formula & symmetry & functional & remark & magnetic moment [μB/formula unit] \\
\hline
Rh₃TlSn₂ & #191 & r²SCAN & - & 0.00 \\
double perovskite Ba₂NiWO₆ & - & rVV10 & in its own antiferromagnetic order & 0.00 \\
TiWN₂ & #187 & r²SCAN & - & 0.00 \\
V₃SiN & #63 & r²SCAN & - & 0.00 \\
V₂TiWS₈ & #25 & rVV10 & another spin order may be lower & 1.50 \\
VCl₂ & #34 & r2SCAN+U+rVV10 & - & 0.00 \\
CoPd & #166 & PBE & - & 2.18 \\
PbSi₂O₆ & #5 & r²SCAN & - & 0.00 \\